Compound & Space group & Functional & Net spin moment (with spin-orbit coupling) [μB per formula unit] \\
\hline
Ba4Co2S4I5 & I4/m, No. 87 & r2SCAN+rVV10 & 1.00 \\
Ra2Os7O18 & P-1, No. 2 & r²SCAN & 0.74 \\